At the r²SCAN+rVV10 level, CsAlGe₃O₈ [No. 84] shows a net magnetic moment of 0.00 μB/atom.

According to r²SCAN, the nickel cobalt fluoride NiCoF₆ [No. 148] has a bulk modulus of 53 GPa.

At the PBE+D3(BJ) level, a sheet of W2S3Se [Pmn21] (1 layer) shows a cleavage energy of 0.56 J/m2.

According to GGA-PBEsol, rocksalt ZrC (+3% uniaxial strain along [110]) has an electron-phonon coupling constant λ of 0.181 and an electrons' mean free path at 300 K of 20.26 nm.

According to SCAN, GeSi₃ [No. 42] has a calculated band gap of 0.33 eV.

At the DFT-LDA level, Zr3VC4 [Pm-3m] shows a density of states within about 0.2 eV of the Fermi level of 0.332 states/eV per atom.

At the PET-OMat-S+D3(BJ) (machine-learned potential) level, a 2D form of Sb₂S₃ [No. 12] (1 layer) shows a cleavage energy of 0.30 J/m2.

According to r²SCAN, UAsTe [No. 139] has a density of 9.36 g/cm³, an energy above competing phases of -30 meV/atom, a cohesive energy of 4.55 eV/atom and a states at Fermi level of 0.68 per eV per atom. As measured, it has a density of 9.836 g/cm³ (UGeTe type, X-ray diffraction).

According to r²SCAN+rVV10, the cesium palladium bismuth sulfide CsPd₅BiS₂ [No. 123] has a volume of 20.3 Å³/atom.

According to GGA-PBEsol, CaCN2 [R-3m] (+3% uniaxial strain along [0001]) has an energy relative to the unstrained cell of 6.826 meV/atom and a uniaxial stress, positive in tension of 5.303 GPa.

At the r²SCAN+U level, the lead oxide PbO [No. 129] shows a density of 8.74 g/cm³. In the lab, PbO (P4/nmm) shows a density of 9.2 g/cm³ (litharge).

At the WC level, the sodium oxide Na₂O [No. 225] shows a mean electron effective mass of 0.32 m_e.

According to r²SCAN, KScSiO₄ [No. 159] has a calculated least direct gap of 4.83 eV.

According to r²SCAN, Ba4CoO5 [Cmcm] has a largest atomic moment of 0.90 μB, a magnetisation of 0.00 T and a lead of parallel spins over the best other order of -2 meV per magnetic atom.

According to GGA-PBEsol, rock-salt CsBr [Fm-3m] has a shear modulus (Hill average) of 5.68 GPa, a Young's modulus (Hill average) of 14.81 GPa, an elastic constant C11 of 30.06 GPa, an elastic constant C12 of 3.81 GPa and an elastic constant C44 of 2.99 GPa. In the lab, CsBr (CsCl structure, Pm-3m) shows a shear modulus of 8.85 GPa (polycrystal, 298 K, Voigt-Reuss-Hill average of single-crystal constants, from single-crystal elastic constants). In the lab, CsBr (Pm-3m) shows a Young's modulus of 23.4 GPa (polycrystal, 220 K, Hill average computed from single-crystal elastic constants).

At the GGA-PBEsol level, antifluorite Be₂C (+1.5% biaxial strain in the (001) plane) shows a lowest optical phonon at the zone centre (negative if imaginary) of 615.3 cm⁻¹, a mean lattice thermal conductivity at 300 K of 93.33 W/(m K), a lattice thermal conductivity across the c axis at 300 K of 94.53 W/(m K), a lattice thermal conductivity along the c axis at 300 K of 90.95 W/(m K) and a mean lattice thermal conductivity at 300 K with a single isotope of each element of 94.37 W/(m K). As measured, unstrained Be2C (CaF2 type, Fm-3m) has a thermal conductivity of 21 W/(m K). As measured, unstrained Be2C (Fm-3m) has a thermal conductivity of 0.209 W/(cm K) (298 to 898 K). As measured, unstrained Be2C (cubic, Fm-3m) has a thermal conductivity of 21 W/(m K) (293 K).

According to optB88-vdW, the lead titanium oxide PbTiO₃ [No. 99] (+2% biaxial strain in the (001) plane) has an energy relative to the unstrained cell of 4.858 meV/atom and a mean in-plane stress, positive in tension of 3.304 GPa.

According to GGA-PBE, the nickel beryllium boride NiBe₂B [No. 62] has a bulk modulus of 183 GPa.

According to optB86b-vdW, Sb(OH)₂Br [No. 42] has a density of 3.33 g/cm³ and an energy above competing phases of 174 meV/atom.

According to r²SCAN, Mn5O8 [C2/m] has a density of 5.00 g/cm³, an energy above competing phases of -13 meV/atom and a cohesive energy of 5.06 eV/atom. As measured, it has a density of 4.85 g/cm³ (monoclinic, 293 K).

According to r²SCAN, TiNbB₂S₂ [No. 156] has a density of 4.50 g/cm³, a cohesive energy of 5.99 eV/atom and a states at Fermi level of 0.298 per eV per atom.

At the r²SCAN+U+rVV10 level, O'3-NaNiO2 [C2/m] shows a spin polarisation of a current along its best direction of 0.0 %, a largest altermagnetic splitting of 0.00 eV and a mean altermagnetic splitting of 0.000 eV.

At the an optimally tuned hybrid with spin-orbit coupling level, the lead magnesium iodide PbMgI₄ [No. 12] shows a calculated band gap of 3.09 eV.

At the PET-OMat-S+D3(BJ) (machine-learned potential) level, B2NP [Cm] (-0.75% uniaxial strain along [010]) shows a volume of 9.5 Å³/atom.

According to r²SCAN, intermetallic ScSn [No. 141] has a resistivity at 300 K of a square wire 8 nm wide in r2SCAN of 55.2 μΩ cm.

According to r²SCAN, the tantalum tungsten carbide TaWC [No. 156] has a bulk modulus of 300 GPa.

At the HSE06 with spin-orbit coupling level, the niobium sulfide NbS₄ [No. 72] shows an excess of the least direct gap over the band gap by HSE06 with spin-orbit coupling of 0.00 eV and a narrowing of HSE06's band gap by spin-orbit coupling of 0.00 eV.

According to DFT-LDA, the magnesium zinc selenide MgZnSe₂ [No. 156] has a mean electron effective mass of 0.13 m_e.

According to r²SCAN, the manganese chromium oxide MnCr₃O₆ [No. 73] has a formation energy of -2.30 eV/atom.

At the PET-OMat-S+D3(BJ) (machine-learned potential) level, In₈N₅P₃ [No. 156] (-3% biaxial strain in the (0001) plane) shows an energy relative to the unstrained cell of 16.29 meV/atom and a mean in-plane stress, positive in tension of -4.742 GPa.

According to r²SCAN, the scandium platinum carbide ScPtC [No. 131] has a density of 9.26 g/cm³, an energy above competing phases of 340 meV/atom, a cohesive energy of 6.31 eV/atom and a states at Fermi level of 0.45 per eV per atom.

According to optB86b-vdW, the lithium copper chloride Li₃Cu₆Cl₅ [No. 123] has a formation energy of -0.96 eV/atom.